crystal & space group & theory & remark & result \\
\hline
Sb3AsTe3 & R3m & r2SCAN+rVV10 & - & volume of the conventional unit cell (hexagonal axes) 635.5 Å³; number of atoms in the cell 21 \\
RaCa2Sb2 & P-3m1, no. 164 & hybrid DFT (HSE06) & - & volume of the conventional unit cell 202.6 Å³; number of atoms in the cell 5; volume per atom 40.53 Å³ \\
AlPb & P4/mmm & DFT-PBEsol & - & volume of the conventional unit cell (2 atoms) 48.25 Å³ \\
Pb7S5Se2 & R-3m, no. 166 & PET-OMAD-S (machine-learned potential) & - & volume of the conventional unit cell (hexagonal axes, 42 atoms) 1112 Å³ \\
In4P3N & P-43m, no. 215 & PET-MAD-S 1.6 (machine-learned potential) & - & volume of the conventional unit cell (Z = 1) 182.3 Å³ \\
WZ AlAs & - & PET-OMAD-S+D3(BJ) (machine-learned potential) & - & volume of the conventional unit cell 89.00 Å³; number of atoms in the cell 4 \\
Ba2CoPO6 & Fm-3m, no. 225 & MS-B86bl & - & volume of the conventional unit cell 481.7 Å³; number of atoms in the cell 40; volume per atom 12.04 Å³ \\
W6Fe7 mu phase & - & DFT-PBEsol & doubtful & volume of the conventional unit cell (hexagonal axes) 489.0 Å³; number of formula units Z 3; volume per atom 12.54 Å³ \\
Cu2Sn & P63/mmc & DFT (r2SCAN) & - & volume of the conventional unit cell (6 atoms) 93.84 Å³; volume per atom 15.64 Å³ \\
rocksalt InP & - & hybrid DFT (HSE06) & - & volume of the conventional unit cell 164.3 Å³; number of atoms in the cell 8 \\
Cu3GaSe4 & P-4m2, no. 115 & DFT-PBEsol & - & volume of the conventional unit cell 164.6 Å³; number of atoms in the cell 8 \\
BeAg2GeS4 & I-42m, no. 121 & MS1 & - & volume of the conventional unit cell 317.9 Å³; number of formula units Z 2; volume per atom 19.87 Å³ \\
YbAuIn & P-62m & DFT-PBEsol & - & volume of the conventional unit cell (Z = 3) 200.7 Å³; volume per atom 22.30 Å³ \\
Ca16Si3Sb2Te7 & P1, no. 1 & r2SCAN+rVV10 & - & volume of the conventional unit cell (Z = 1) 815.1 Å³ \\
La3Pt8Ge & R3m & DFT (r2SCAN) & - & volume of the conventional unit cell (hexagonal axes, Z = 3) 717.5 Å³ \\
Al2InGaN4 & I-4, no. 82 & BLYP+D3(BJ) & - & volume of the conventional unit cell 192.0 Å³; number of atoms in the cell 16 \\